Computed values

BTON (space group P4/mmm, tetragonal); HSE06 + SOC; undoped conductivity over relaxation time (a, 900 K) 0.0010 ×10¹⁸ per Ω m s; undoped conductivity over relaxation time (c, 900 K) 0.0019 ×10¹⁸ per Ω m s